First-principles data

formula, symmetry, case, functional, result
BaCdAsF, "P4/nmm, No. 129", -, DFT (r2SCAN), Fröhlich polaron constant α of conduction electrons 1.16; binding energy of the electron polaron 32 meV; electron effective mass including polaronic renormalisation 0.33 mₑ; effective longitudinal optical phonon frequency 27 meV
CaYCuZn, P4mm, -, DFT (r2SCAN), average Bader volume of Ca 15.4 Å3; average Bader volume of Y 17.0 Å3; average Bader volume of Cu 28.2 Å3; average Bader volume of Zn 29.4 Å3
K2NiF4-type Ba2ZrS4, -, "S vacancy (V_{S}) diffusion, ion charge: -2, path: the easiest", r2SCAN+rVV10 on a learned potential's paths, migration energy 0.68 eV
Ta5VIr2, "P-4m2, No. 115", -, DFT (r2SCAN), bulk modulus 257 GPa